Cs4Pd (space group No. 187) by r2SCAN+rVV10 => spin polarization of the current (negative for minority spin) 7 %, root-mean-square band velocity at E_F 3.71 10⁵ m/s, minimum directional plasma frequency 1.00 eV, resistivity–MFP product 54.5 10⁻¹⁶ Ω m², ρλ figure of merit along the optimum axis 40.8 10⁻¹⁶ Ω m², resistivity × electron MFP, worst axis 166.2 10⁻¹⁶ Ω m²
3R-LiTiS2 (space group No. 166) by r2SCAN+rVV10 => spin polarization of the current (negative for minority spin) 58 %, root-mean-square band velocity at E_F 3.07 10⁵ m/s, minimum directional plasma frequency 0.93 eV, resistivity–MFP product 34.3 10⁻¹⁶ Ω m², ρλ figure of merit along the optimum axis 24.7 10⁻¹⁶ Ω m², resistivity × electron MFP, worst axis 157.0 10⁻¹⁶ Ω m²